Simulation summary

compound; symmetry; case; method; result
KTl₃U₂Te₆; C2/m, monoclinic; -; r²SCAN+rVV10; electron band mass 5.60 m_0
h-BN; -; substitutional Mg on the B site; HSE06; "net spin moment at charge +1 2 μ_B; net spin moment at charge 0 1 μ_B; net spin moment at charge -1 0 μ_B"
PbSnO3; R3c; -; HSE06; "photon energy at which the absorption coefficient reaches 10 μm⁻¹ 4.073 eV; optical reflectivity at a wavelength of 589 nm 16.46 %; RI at 589 nm 2.365; 589 nm extinction coefficient 0.000; RI at 193 nm 3.128; 193 nm extinction coefficient 1.427"
In₃SbSe₂; I4/mmm, tetragonal; -; r²SCAN+rVV10; "Re(ε) at 633 nm 6.2; imaginary permittivity ε″ at 633 nm 12"
ZrAuZn₂; Cmcm, orthorhombic; -; r2SCAN; "Re(ε) at 633 nm 1.5; imaginary permittivity ε″ at 633 nm 24"
MgHgCdSe₃; P3m1, trigonal; -; GLLB-SC; hole conductivity effective mass (directional harmonic mean) 0.268 m_0
tetragonal YSF; -; -; r2SCAN; "vibrational contribution to the free energy at 50 K 43 meV/atom; vibrational contribution to the free energy at 100 K 41 meV/atom; vibrational contribution to the free energy at 200 K 29 meV/atom; vibrational contribution to the free energy at 298 K 7 meV/atom; vibrational contribution to the free energy at 600 K -101 meV/atom; vibrational contribution to the free energy at 1000 K -303 meV/atom"
Ba₂V₃O₉; P2₁, monoclinic; absolute temperature 300 K; r²SCAN+U; "median MFP of heat-carrying phonons 3.4 nm; median group velocity of heat-carrying phonons 2.0 km s⁻¹; median heat-carrier lifetime 2.1 ps"